Simulation summary

When AgBa (space group Pnma, #62) is calculated with r2SCAN, the permittivity at 633 nm (ε1) is -6.1 and the permittivity at 633 nm (ε2) is 10.